compound	symmetry	method	long-wavelength refractive index	high-frequency dielectric constant	real part of the complex refractive index at 589 nm	birefringence in the long-wavelength limit	Δn at 589 nm	threshold energy for direct absorption of 1 per micrometer [eV]
triclinic Ca2CrWO6	P-1	r2SCAN+U shifted to the HSE06 gap	2.30	5.27	2.42	0.052	0.128	1.69